First-principles data

We ran r²SCAN on GdNi₄As₂ (P4₂/mnm) and found that its net magnetic moment is 0.00 μB/formula unit.
When γ-copper(I) bromide is calculated with HSE, the magnetic moment is 0.00 μB per formula unit.
When Mn₃Co₂Ge₅ (C2) is calculated with r²SCAN (remark: the magnetic order is undecided), the net magnetic moment is 9.18 μB per formula unit.
When K₂CeF₆ (P6̄2m) is calculated with r²SCAN, the total spin moment is 0.00 μB/formula unit.